Calculated properties

Compound, Space group, Functional, Result
Sc5TiAs6, #12, r²SCAN, energy above hull 20 meV/atom; cohesive energy 4.99 eV/atom; states at Fermi level 0.24 per eV per atom; unenhanced Sommerfeld coefficient 6.8 mJ/(mol K²); density 5.03 g/cm³
Pd14PtCu, #38, r²SCAN, energy above hull 20 meV/atom; cohesive energy 4.19 eV/atom; states at Fermi level 1.19 per eV per atom; unenhanced Sommerfeld coefficient 45.0 mJ/(mol K²); density 12.25 g/cm³; formation energy with spin-orbit coupling -0.007 eV/atom
HfRhCuSn, #216, r²SCAN, energy above hull 53 meV/atom; cohesive energy 5.27 eV/atom; states at Fermi level 0.24 per eV per atom; unenhanced Sommerfeld coefficient 2.28 mJ/(mol K²); density 11.68 g/cm³; formation energy with spin-orbit coupling -0.524 eV/atom
Y3Sc3RuBi2, #189, r²SCAN+rVV10, energy above hull 0.0 meV/atom; cohesive energy 4.87 eV/atom; states at Fermi level 0.78 per eV per atom; unenhanced Sommerfeld coefficient 16.56 mJ/(mol K²); density 6.70 g/cm³; formation energy with spin-orbit coupling -0.694 eV/atom
VNi4Pd, #216, r²SCAN, energy above hull 75 meV/atom; cohesive energy 4.65 eV/atom; states at Fermi level 0.57 per eV per atom; unenhanced Sommerfeld coefficient 8.10 mJ/(mol K²); density 9.32 g/cm³
Sc8O2N, #164, r²SCAN, energy above hull 109 meV/atom; cohesive energy 5.36 eV/atom; states at Fermi level 0.47 per eV per atom; unenhanced Sommerfeld coefficient 12.1 mJ/(mol K²); density 3.20 g/cm³
VNi4Zn, #12, r²SCAN, energy above hull 91 meV/atom; cohesive energy 4.27 eV/atom; states at Fermi level 0.80 per eV per atom; unenhanced Sommerfeld coefficient 11.28 mJ/(mol K²); density 8.71 g/cm³
full-Heusler ScPd2Sn, -, r²SCAN, energy above hull 0.0 meV/atom; cohesive energy 4.76 eV/atom; states at Fermi level 0.42 per eV per atom; unenhanced Sommerfeld coefficient 4.00 mJ/(mol K²); density 8.94 g/cm³; formation energy with spin-orbit coupling -0.883 eV/atom